{"formula": "cubic NiCo3Si8", "sg": "Pm-3m", "case": "neutral Si vacancy, Si-rich", "xc": "r2SCAN meta-GGA", "unrelaxed formation energy [eV]": 2.58, "change of net moment [μB]": 0.0}
{"formula": "MnIn2Se2S2", "sg": "C2", "xc": "r²SCAN+rVV10 shifted to the HSE06 gap", "refractive index at 589 nm (at 6° from b)": 2.63, "refractive index at 589 nm (nearly perpendicular to the ab plane)": 2.66, "refractive index at 589 nm (at 3° from a)": 2.72}
{"formula": "orthorhombic Ag5SbS4 (110) surface", "sg": "Cmc2_1", "case": "half a layer of Ag termination above half a layer of S, half a layer of S, half a layer of Ag and Ag, from the bulk band edges", "xc": "r2SCAN meta-GGA", "surface ionization energy [eV]": 5.74}
{"formula": "trigonal bismuth monosulfide", "sg": "P-3m1", "xc": "r²SCAN+rVV10", "states at Fermi level with spin-orbit coupling [per eV per atom]": 0.08}
{"formula": "monoclinic TiYSi2O7", "sg": "C2", "xc": "r²SCAN+U and HSE06", "remark": "signs depend on the cell's orientation", "piezoelectric stress coefficient (e34) [C/m²]": -0.58, "piezoelectric stress coefficient (e36) [C/m²]": 0.41}
{"formula": "trigonal copper germanium selenide", "sg": "P31m", "xc": "HSE06 hybrid DFT", "calculated band gap [eV]": 0.00, "expt.": "Cu2GeSe3 (Imm2): band gap = 0.78 eV (direct)"}
{"formula": "monoclinic Sr3BaRa2Se6", "sg": "Cm", "xc": "GGA-PBEsol", "remark": "doubtful: it relaxed to a cell whose proportions differ from the given one's by over 8%", "formation energy [eV/atom]": -2.00}
{"formula": "tetragonal Ru2NbTi3", "sg": "P4/mmm", "case": "on the lattice of Ti3NbCo2", "xc": "r2SCAN meta-GGA", "bulk modulus [GPa]": 244}
{"formula": "tetragonal Tl2ScLi", "sg": "P4/mmm", "xc": "r2SCAN meta-GGA", "quadrupole coupling size (Sc) [MHz]": 8.80, "highest NQR line (Sc) [MHz]": 1.89, "field gradient Vzz (Tl) [×10²¹ V/m²]": 24.7, "field gradient's asymmetry (Tl)": 0.41}
{"formula": "Sc2SiSe5", "sg": "C2/m", "xc": "r²SCAN+rVV10", "density [g/cm³]": 4.36, "energy above competing phases [meV/atom]": 34, "cohesive energy [eV/atom]": 4.73}
{"formula": "trigonal GaSiTe3", "sg": "P-31m", "case": "n-type carriers", "xc": "r²SCAN+SOC", "remark": "The undoped crystal's own electrons and holes change the coefficient by 10 μV/K or more up to 10¹⁸ per cm³ at 300 K, up to 10¹⁹ at 600 K and up to 10²⁰ at 900 K, and the second set's often at heavier doping and lower temperature too. Those values hang on the gap, and on giving electrons and holes the same relaxation time. r2SCAN usually makes a gap too narrow. HSE06 gives these bands a gap of 0.42 eV", "Seebeck coefficient at 300 K (doping 1e+18 per cm³) [μV/K]": -275, "Seebeck coefficient at 300 K (doping 1e+19 per cm³) [μV/K]": -286, "Seebeck coefficient at 300 K (doping 1e+20 per cm³) [μV/K]": -117, "Seebeck coefficient at 300 K (doping 1e+21 per cm³) [μV/K]": -29}
{"formula": "tetragonal Pt3SrP", "sg": "P4mm", "xc": "HSE06 hybrid DFT", "remark": "without LO-TO splitting", "highest zone-center phonon [cm-1]": 408}